DFT results

CeNi3In6 (space group Pmmn) by r²SCAN => 5d-projected electron count per Ce site in the occupied bands 2.2, band center ε_5d − EF of occupied Ce states -2.34 eV, 4f-projected electron count per Ce site in the occupied bands 1.2, band center ε_4f − EF of occupied Ce states -0.43 eV, 3d-projected electron count per Ni site in the occupied bands 8.9, band center ε_3d − EF of occupied Ni states -1.71 eV
E-phase TiNiSi(201) surface, nonmagnetic calculation by r²SCAN => γ_surf 2.62 J/m²
MgFe2Al9 (space group #191) by r²SCAN => ΔEf -0.10 eV per atom
CaAu4Zn (space group #63) by r²SCAN => ΔEf -0.44 eV per atom
TiSi2(021) [Cmcm] on a Bi(0001) [R-3m] substrate by r2SCAN+rVV10 => work of separation W_sep 0.83 J/m², closest atomic contact across the interface 2.86 Å, contact potential difference 0.86 eV
Rb2MnSiS4 (space group #70) by r2SCAN+rVV10 => electric field gradient Vzz at Rb 2.58 ×10²¹ V/m², ηQ(Rb) 0.99, modulus of the rubidium nuclear quadrupole coupling e²Qq/h 8.34 MHz, highest Rb NQR frequency 4.80 MHz, electric field gradient Vzz at Mn -3.06 ×10²¹ V/m², ηQ(Mn) 0.04
Na2GdCl5(101) surface (space group #62) by r²SCAN => γ_surf 0.18 J/m²
Ni3SnTeO8 (space group #166) by r2SCAN+U => mean atomic volume 12.0 Å³ per atom